DFT results

ScTa₂Al₄ (space group I4/mmm), Sc 2p XPS peak, reference: scandium, in space group 194 / r2SCAN / binding energy relative to the Fermi level 398.77 eV / XPS binding energy shift 0.47 eV / initial-state contribution to the binding energy shift 0.28 eV / final-state screening contribution to the chemical shift 0.19 eV
amorphous Si₀.₉₁Sc₀.₀₉O₁.₉₅₅ / r2SCAN (remark: a learned potential made the glass) / calculated Eg including tail states 5.027 eV
Ag₂HgGeS₄ (space group I4̄2m), germanium vacancy, defect formation energy minimized over growth conditions / r2SCAN with HSE06 band edges (remark: further charges may be stable) / defect formation energy of the -3 charge state for EF at the valence band edge 6.15 eV / defect formation energy of the -4 charge state for EF at the valence band edge 7.80 eV
Y₂MgVO₆ (space group P2₁/c) / r2SCAN+U / highest phonon frequency ω_max 723 cm^-1 / maximum ωLO(Γ) 717 cm^-1 / average phonon frequency ⟨ω⟩ 361 cm^-1 / Debye temperature from the first moment of the phonon density of states 692 K / max. phononic bandgap width 0 cm^-1 / zero-point energy (ZPE) 67.1 meV atom⁻¹